First-principles data

We ran DFT-PBEsol on ordered Sn0.25Ge0.25Si0.5O2 in No. 65 and found that its min. optical phonon freq. at Γ (imag. as negative) is 154.7 cm^-1, its ε∞ (isotropic average) is 3.985, its average linear CTE at 300 K is 4.792 ×10⁻⁶ K⁻¹, its heat-capacity-weighted average of the mode Grüneisen parameters at 300 K is 1.195, its Cp at 300 K is 49.65 J/(mol K) and its entropy S at T = 298.15 K is 37.62 J/(mol K). When Rb2Te5 in No. 12 is calculated with PET-OMAD-S (machine-learned potential), the min. optical phonon freq. at Γ (imag. as negative) is 51.46 cm^-1, the average linear CTE at 300 K is 34.42 ×10⁻⁶ K⁻¹, the heat-capacity-weighted average of the mode Grüneisen parameters at 300 K is 1.659, the Cp at 300 K is 181.23 J/(mol K) and the entropy S at T = 298.15 K is 364.91 J/(mol K). We ran DFT-PBEsol on Al2B3N4As in No. 44 and found that its min. optical phonon freq. at Γ (imag. as negative) is 163.8 cm^-1, its average linear CTE at 300 K is 3.616 ×10⁻⁶ K⁻¹, its heat-capacity-weighted average of the mode Grüneisen parameters at 300 K is 0.919, its Cp at 300 K is 145.4 J/(mol K) and its entropy S at T = 298.15 K is 104.3 J/(mol K). We ran PET-OMAD-S (machine-learned potential) on ordered MgS0.5Se0.5 in No. 166 and found that its min. optical phonon freq. at Γ (imag. as negative) is 132.9 cm^-1, its average linear CTE at 300 K is 16.78 ×10⁻⁶ K⁻¹, its α⊥c(300 K) is 17.48 ×10⁻⁶ K⁻¹, its linear thermal expansion coefficient parallel to the c axis at 300 K is 15.39 ×10⁻⁶ K⁻¹, its heat-capacity-weighted average of the mode Grüneisen parameters at 300 K is 1.762 and its Cp at 300 K is 47.50 J/(mol K). We ran PET-OMAD-S (machine-learned potential) on AgPdTi6 in No. 200 and found that its min. optical phonon freq. at Γ (imag. as negative) is 125.5 cm^-1, its average linear CTE at 300 K is 11.04 ×10⁻⁶ K⁻¹, its heat-capacity-weighted average of the mode Grüneisen parameters at 300 K is 1.695, its Cp at 300 K is 191.36 J/(mol K) and its entropy S at T = 298.15 K is 255.52 J/(mol K). When Tl2Se5 in No. 87 is calculated with DFT-r2SCAN, the min. optical phonon freq. at Γ (imag. as negative) is 27.45 cm^-1, the average linear CTE at 300 K is 16.02 ×10⁻⁶ K⁻¹, the α⊥c(300 K) is 19.16 ×10⁻⁶ K⁻¹, the linear thermal expansion coefficient parallel to the c axis at 300 K is 9.744 ×10⁻⁶ K⁻¹, the heat-capacity-weighted average of the mode Grüneisen parameters at 300 K is 0.659 and the Cp at 300 K is 171.43 J/(mol K). When NiMoTi2 in No. 225 is calculated with DFT-r2SCAN, the min. optical phonon freq. at Γ (imag. as negative) is 208.7 cm^-1, the average linear CTE at 300 K is 7.823 ×10⁻⁶ K⁻¹, the heat-capacity-weighted average of the mode Grüneisen parameters at 300 K is 1.556, the Cp at 300 K is 94.28 J/(mol K) and the entropy S at T = 298.15 K is 110.60 J/(mol K). We ran PET-OMAD-S (machine-learned potential) on chalcopyrite MgSiP2 and found that its min. optical phonon freq. at Γ (imag. as negative) is 111.7 cm^-1, its average linear CTE at 300 K is 3.907 ×10⁻⁶ K⁻¹, its heat-capacity-weighted average of the mode Grüneisen parameters at 300 K is 0.506, its Cp at 300 K is 83.68 J/(mol K) and its entropy S at T = 298.15 K is 91.96 J/(mol K).